In2Ru4Lu3Y3 [I4/mmm] | SOGGA | volume of the unit cell (Z = 2): 489.5 Å³
ZrSi2 [Cmcm] | MACE-MPA-0 (machine-learned potential) | unit cell volume (12 atoms): 200.5 Å³
Sb2STe2 [P2/m] | rev-vdW-DF2 | conventional cell volume: 300.4 Å³ | number of formula units Z: 2
Ca5Ga12O8H8S12Cl2 [P-3m1] | HSE06+D3 | unit cell volume (Z = 1): 802.3 Å³
TiMoAl4 [Imma] | MACE-MPA-0 (machine-learned potential) | volume of the unit cell: 368.4 Å³ | number of atoms in the cell: 24
SnAg3 [Imm2] | DFT-PBEsol | volume of the unit cell: 145.0 Å³ | number of atoms in the cell: 8
AlGaNP [P-6m2] | DFT-PBE | unit cell volume: 63.02 Å³ | number of formula units Z: 1
triclinic NiBiO3 | r2SCAN+U | unit cell volume (20 atoms): 236.6 Å³ | volume per atom: 11.83 Å³